Calculated properties

| formula | symmetry | theory | net moment per formula unit [μB] |
|---|---|---|---|
| Rh2InAl | P4/mmm, no. 123 | r2SCAN | 0.00 |